HSE06+D3 predicts that rhombohedral Bi₂SnSe₄ (space group R3̄m) has a ΔH_f of -0.4 eV/atom.

revTPSS gives A15 Ti₃Sb (biaxially strained by -0.8% in the (001) plane) a DOS within ~0.2 eV of E_F of 1.648 states/eV per atom.

r²SCAN+rVV10 with HSE06 band edges gives MgTi₂O₅ (110) covered by Ca₂Sn (100) a VBO (Ca₂Sn − MgTi₂O₅) of 3.85 eV and a CBO (Ca₂Sn − MgTi₂O₅) of -0.22 eV.

r²SCAN+U predicts that tetragonal ZnFe₂F₆ (space group P4₂/mnm) (evaluated at temperature T = 300 K) has a phonon frequency at 50% of cumulative κ_lat (grain size 100 nm) of 88 cm^-1 and a phonon frequency at 90% of cumulative κ_lat (grain size 100 nm) of 198 cm^-1.

r²SCAN+rVV10 predicts that monoclinic BaYBr₄ (space group C2/c) has a d_NN(Y–Br) of 3.01 Å and a d_NN(Ba–Br) of 3.28 Å.

DFT (r2SCAN) gives monoclinic KYbSiS₄ (space group P2₁) a root-mean-square displacement of silicon atoms along a at 298 K of 0.093 Å, an rms vibrational amplitude of Si in the b direction at 298 K of 0.101 Å, a 298 K rms displacement ⟨u_c²⟩^(1/2) of silicon atoms of 0.107 Å, a root-mean-square displacement of sulfur atoms along a at 298 K of 0.108 Å, an rms vibrational amplitude of S in the b direction at 298 K of 0.119 Å and a 298 K rms displacement ⟨u_c²⟩^(1/2) of sulfur atoms of 0.118 Å.

r²SCAN+rVV10 gives monoclinic HgPtBr₅ (space group C2/c) an avg. Bader vol. (Hg) of 22.9 Å^3, an avg. Bader vol. (Pt) of 17.6 Å^3 and an avg. Bader vol. (Br) of 31.3 Å^3.

DFT (r2SCAN) predicts that monoclinic Ba₄Cu₂O₇ (space group P2₁/c) has a ⟨q_Bader⟩(Ba) of 1.53 e, a ⟨q_Bader⟩(Cu) of 1.19 e and a ⟨q_Bader⟩(O) of -1.22 e.

MACE-MPA-0 (machine-learned potential) gives monoclinic Ni₃Pd₃Sn₂ (space group P2₁/m) (2/2 superlattice) a bulk modulus of 144 GPa.

r²SCAN+D3(BJ) gives a Zr substitutional on Ta (site 1 of 2) in hexagonal Ta₃V₂CN₄ (space group P6̄m2) (1 of 12 replaced) a ΔE_sub of 0.3 eV.

r²SCAN+rVV10 predicts that BiInTeS2 (space group P21/m) has a d_NN(In–S) of 2.48 Å, a d_NN(In–Te) of 2.75 Å and a d_NN(Bi–S) of 2.76 Å.

r²SCAN+rVV10 predicts that TiN (100) deposited on Sr₃As₄ (010) (remark: this method failed a lab check: work of separation) has an ideal work of separation (W_sep) of 0.65 J m⁻².

DFT (r2SCAN) predicts that tetragonal Sc₂RuGe (space group P4/mmm) has a per-atom electron population of the occupied Ge(4p) states of 3.1 and a DOS-weighted average of E − E_F over occupied Ge 4p states of -3.08 eV.

DFT (PBEsol) predicts that a neutral Ge vacancy in Co3Ga3Ge (space group R-3m) (28-atom cell) has a DOS within ~0.4 eV of E_F of 0.580 states/eV per atom, a spin polarization near the Fermi level of 2.24 %, a total spin moment m_s of the cell of 3.519 μ_B and a max. atomic spin moment m_s of 0.317 μ_B.

DFT (r2SCAN) predicts that cubic CrFe₄Ir (space group F4̄3m) has an imaginary dielectric function ε_2 (interband only) at 0.5 eV of 31, an imaginary dielectric function ε_2 (interband only) at 0.75 eV of 38, an imaginary dielectric function ε_2 (interband only) at 1 eV of 62, an imaginary dielectric function ε_2 (interband only) at 1.25 eV of 48, an imaginary dielectric function ε_2 (interband only) at 1.5 eV of 39 and an imaginary dielectric function ε_2 (interband only) at 2 eV of 22.

r²SCAN-L predicts that tetragonal Ti₂AuNi₃Al₂ (space group P4̄m2) has a ΔH_f of -0.5 eV/atom.